Crystal; Symmetry; Theory; Result
KAs3O4Cl2; P1; r²SCANh; "unit cell volume 231.6 Å³; number of formula units Z 1"
CsRbAgBr3; Cmcm; HSEsol; "volume of the conventional unit cell 842.6 Å³; number of formula units Z 4; volume per atom 35.11 Å³"
Ag2Au6Al; Immm; PET-OMAD-S (machine-learned potential); unit cell volume (18 atoms) 299.5 Å³
V2O5; I4/mmm; PET-OMAD-S (machine-learned potential); unit-cell volume (14 atoms) 213.0 Å³
RuNiSi2; Pmn21; PBE; "conventional cell volume 104.4 Å³; number of formula units Z 2"
BaPb; Cmcm; PBEsol; conventional cell volume (8 atoms) 322.3 Å³
LuGaTe3; Cmc21; r²SCAN+D3(BJ); "volume of the conventional unit cell 658.1 Å³; number of formula units Z 4"
Sc3Pd2Zn3Si; P-62m; optB88-vdW; unit cell volume (9 atoms) 154.3 Å³
Ta2H; C2/m; SevenNet-l3i5 (machine-learned potential); unit cell volume (Z = 2) 77.48 Å³
Ag2CdGeS4; Pna21; r²SCANh; "volume of the conventional unit cell (32 atoms) 737.0 Å³; volume per atom 23.03 Å³"
Hf2RuPd; P4/mmm; PBEsol; "conventional cell volume 68.51 Å³; number of formula units Z 1"
Ba2HfS4; I4/mmm; r²SCANh; cell volume V (Z = 2) 386.0 Å³
defect chalcopyrite ZnAl2Se4; -; r²SCANh; "cell volume V 337.5 Å³; number of atoms in the cell 14"
Al4NP3; Amm2; LDA; volume of the conventional unit cell (Z = 2) 275.6 Å³
Rh4SiP; R-3m; r²SCAN; "unit cell volume (hexagonal axes) 254.7 Å³; number of formula units Z 3"
CsKS; P4/nmm; r²SCAN; unit cell volume (Z = 2) 216.7 Å³
PdTa2S4TeSe; Cm; rev-vdW-DF2; conventional cell volume (Z = 2) 378.9 Å³
ZrSc3N4; Pm-3m; PET-MAD-S 1.6 (machine-learned potential); "unit cell volume 91.81 Å³; number of atoms in the cell 8"
B2Al4P3As3; P3m1; mBEEF; "volume of the unit cell (Z = 1) 223.1 Å³; volume per atom 18.59 Å³"
Ga4Ge2TeSe; I-4; PBEsol; "unit-cell volume 398.8 Å³; number of formula units Z 2; volume per atom 24.93 Å³"
ordered In0.5Ga0.5P; R3m; GFN1-xTB (tight binding); "unit cell volume (hexagonal axes) 578.9 Å³; number of atoms in the cell 24"
Sb4SSeTe4; Pm; PET-OMAD-S+D3(BJ) (machine-learned potential); "unit cell volume 274.2 Å³; number of formula units Z 1"
GeTe; F-43m; LDA; volume of the conventional unit cell (8 atoms) 279.7 Å³
Ag7Pb; Fm-3m; r²SCAN+rVV10; "cell volume V (32 atoms) 583.4 Å³; volume per atom 18.23 Å³"